First-principles data

At the r2SCAN meta-GGA level, Sr$_{4}$Zn$_{3}$F$_{14}$ [P$\bar{6}$2m, No. 189] shows a conventional cell volume (21 atoms) of 282.9 Å³. At the r2SCAN meta-GGA level, Ra$_{2}$AgO$_{3}$ [C2/m, No. 12] shows a conventional cell volume of 473.5 Å³ and a number of atoms in the cell of 24.